Simulation summary

When La2GaAlO6 (lanthanum gallium aluminum oxide) (C2/m, monoclinic) is calculated with GW (G0W0 from r2SCAN), the theoretical E_g^dir is 6.10 eV, the QP renormalization factor Z_VBM is 0.78, the QP weight at the CBM is 0.84, the theoretical band gap including spin-orbit coupling is 5.96 eV and the theoretical spin-orbit-corrected direct band-gap energy is 6.08 eV. We ran hybrid DFT (HSE06) on Cu4Ni2SiGeO10 (Cm, monoclinic) (+2.25% uniaxial strain along [001], other dimensions held) and found that its theoretical VBM–CBM gap is 2.94 eV.